Computed values

Zn$_2$MgTe$_3$ (space group Imm2, #44) by AMSET without the carriers' screening of phonons (r2SCAN's bands fitted to HSE06's, with spin-orbit coupling) => Seebeck coefficient calculated with AMSET at 900 K and an electron concentration of 10¹⁹ cm⁻³ -217 μV K⁻¹, inverse electron lifetime due to polar phonons in the impurity-free crystal at 900 K 95.9 per ps, ratio of POP to total scattering rate for electrons in the pristine crystal at T = 900 K 93 %, AMSET n-type conductivity at 900 K for n = 10¹⁹ cm⁻³ 115 S/cm
VCs$_2$SbO$_6$ (space group Pnma, #62), temperature: 900, bands: hse06, carriers: electrons, doping: 19 by AMSET without the carriers' screening of phonons (r2SCAN's bands fitted to HSE06's, with spin-orbit coupling) => Seebeck coefficient calculated with AMSET at 900 K and an electron concentration of 10¹⁹ cm⁻³ -522 μV K⁻¹, (S²σ)_max (n-type, T = 900 K, AMSET) 1.5 μW/(cm K²), AMSET-calculated best-axis power factor (PF) at 900 K, maximized over electron concentration 4.5 μW/(cm K²), n-type power factor anisotropy at 900 K (AMSET, best-axis peak over worst-axis value at the same doping) 1000, zT_max (n-type, 900 K, assumed κ$_{lat}$) 0.13